We ran r2SCAN meta-GGA on Rb₉Cu₉W₂S₁₃ (P2₁) and found that its net magnetization is 0.0 μ_B/atom.